Simulation summary

We ran r2SCAN+rVV10 shifted to the HSE06 gap on (NH4)2Cu2P6O18·8H2O (P-1) and found that its direct absorption edge (α = 1 μm⁻¹) is 4.53 eV, its computed energy difference ΔE (absorption onset minus band gap) is 0.03 eV, its direct absorption edge (α = 10 μm⁻¹) is 6.67 eV, its direct contribution to the absorption coefficient at 589 nm is 0.00 per μm and its ideal solar cell efficiency for a 0.5 μm thick absorber with direct absorption only is 0.0 %.
When Rb2V3F8 (C2/m) is calculated with r2SCAN+U shifted to the HSE06 gap, the direct absorption edge (α = 1 μm⁻¹) is 4.40 eV, the computed energy difference ΔE (absorption onset minus band gap) is 1.42 eV, the direct absorption edge (α = 10 μm⁻¹) is 8.66 eV, the direct contribution to the absorption coefficient at 589 nm is 0.00 per μm and the ideal solar cell efficiency for a 0.5 μm thick absorber with direct absorption only is 0.2 %.
When C5H5AlBr3N (P21/c) is calculated with r2SCAN+rVV10 shifted to the HSE06 gap, the direct absorption edge (α = 1 μm⁻¹) is 4.76 eV, the computed energy difference ΔE (absorption onset minus band gap) is 0.05 eV, the direct absorption edge (α = 10 μm⁻¹) is 5.14 eV, the direct contribution to the absorption coefficient at 589 nm is 0.00 per μm and the ideal solar cell efficiency for a 0.5 μm thick absorber with direct absorption only is 0.0 %.
When RaCo2(AsO4)2 (R-3) is calculated with r2SCAN+U shifted to the HSE06 gap, the direct absorption edge (α = 1 μm⁻¹) is 4.18 eV, the computed energy difference ΔE (absorption onset minus band gap) is 0.50 eV, the direct absorption edge (α = 10 μm⁻¹) is 5.67 eV, the direct contribution to the absorption coefficient at 589 nm is 0.00 per μm and the ideal solar cell efficiency for a 0.5 μm thick absorber with direct absorption only is 0.0 %.